DFT results

ZnCuPdSr (#160) was studied in HSE06, where its volume of the unit cell (hexagonal axes) equals 264.6 Å³, its number of formula units Z equals 3 and its volume per atom equals 22.05 Å³. Al2Ni3 (#194) was studied in r²SCAN, where its volume of the unit cell (Z = 4) equals 251.8 Å³ and its volume per atom equals 12.59 Å³.